DFT-PBE gives CuCd2GaS4 (No. 121) a unit-cell volume of 358.6 Å³ and a number of formula units Z of 2.

DFT-r2SCAN gives RaPdBr6 (R-3m) a unit-cell volume (hexagonal axes) of 759.4 Å³ and a number of formula units Z of 3.

rVV10 predicts that C30H12O4 (No. 2) has a unit-cell volume of 873.7 Å³ and a number of atoms in the cell of 92.

PET-OMat-S (machine-learned potential) predicts that MgLaPd2Al (No. 119) has a unit-cell volume of 209.2 Å³ and a number of atoms in the cell of 10.

r2SCAN+U gives Ni2V2O7 (C2/c) a unit-cell volume of 582.6 Å³ and a number of formula units Z of 4.

DFT-r2SCAN predicts that CoNiSi (No. 216) (remark: doubtful) has a unit-cell volume of 154.0 Å³ and a number of atoms in the cell of 12.

DFT-PBEsol predicts that Sc2InSbO6 (No. 146) has a unit-cell volume (hexagonal axes, Z = 3) of 378.0 Å³ and a volume per atom of 12.60 Å³.

SCAN gives silicon-II a unit-cell volume of 60.18 Å³, a number of atoms in the cell of 4 and a volume per atom of 15.04 Å³.

PET-MAD-S 1.6 (machine-learned potential) predicts that Hf2SeSCl4 (No. 123) has a unit-cell volume of 500.8 Å³ and a number of atoms in the cell of 16.

DFT-r2SCAN gives Co2HfGe (Fm-3m) a unit-cell volume of 215.7 Å³, a number of atoms in the cell of 16 and a volume per atom of 13.48 Å³.

r2SCAN+rVV10 predicts that RbLu2F7 (No. 12) has a unit-cell volume (Z = 2) of 256.6 Å³.

PET-OMat-S (machine-learned potential) gives Ba2GeTe5 (No. 8) a unit-cell volume of 625.0 Å³ and a number of formula units Z of 2.